Computed values

Formula	Symmetry	Functional	Result
MoAuZn	P4mm	AM05	volume of the conventional unit cell 90.78 Å³; number of formula units Z 2
AlPt	P4/mmm, No. 123	GGA-PBEsol	unit-cell volume (2 atoms) 28.61 Å³
AgCdTe₂Tl	I4̄m2, No. 119	r2SCAN+rVV10	unit-cell volume (Z = 2) 296.4 Å³
Na₂Rh	Fm3̄m, No. 225	optPBE-vdW	unit cell volume 320.5 Å³; number of formula units Z 4